Simulation summary

## Cd2ZnSe3 [Imm2]
r2SCAN+rVV10 results
s11(0 K): 19.4 1/TPa
s22(0 K): 18.8 1/TPa
s33(0 K): 32.4 1/TPa
s12(0 K): 0.49 1/TPa
s13(0 K): -13.5 1/TPa
s23(0 K): -13.6 1/TPa

## ZrSiO4, Ni diffusing interstitially, zircon-type, net charge 0
CCSD(T) embedded in RPA+ results
remark: In this method r2SCAN's two structures are level within 0.03 eV, so they probably aren't its own minimum and saddle, and its own barrier may be higher; this method missed its lab check
migration barrier along [0 0 1]: 0.01 eV

## Ca3Ga2Sn2 [C2/m]
DFT (r2SCAN) results
V_zz(Ga): 1.49 ×10²¹ V/m²
Ga-site field-gradient asymmetry parameter: 0.39
magnitude of e²qQ/h at the Ga site: 6.16 MHz
highest-frequency Ga NQR line: 3.16 MHz
V_zz(Sn): 14.8 ×10²¹ V/m²
Sn-site field-gradient asymmetry parameter: 0.33

## Mo2FeGaN [P4/mmm]
DFT (r2SCAN) results
wavelength of the reflectance dip: 670 nm
reflectance at the dip minimum: 56 %

## FeTi4(PO4)6 [P-1]
r2SCAN+U results
E_VBM − E_VBM(opposite spin): 0.79 eV
energy of the other spin channel's band edge above the conduction band minimum: 0.01 eV

## ordered BaGe0.5Si0.5 [P21/m]
DFT (r2SCAN) results
worst-axis resistivity scaling figure of merit ρ_0 × λ: 168 ×10⁻¹⁶ Ω m²

## CaSn2S3 [P-3m1]
DFT (r2SCAN) results
frequency of the lowest Γ-point optical mode (negative values denote imaginary frequencies): 12.25 cm⁻¹

## K2LiScBr6 [Fm-3m]
hybrid DFT (HSE06) results
theoretical smallest direct gap: 4.33 eV
theoretical fundamental gap including spin–orbit effects: 4.22 eV
theoretical lowest direct bandgap including spin-orbit interaction: 4.22 eV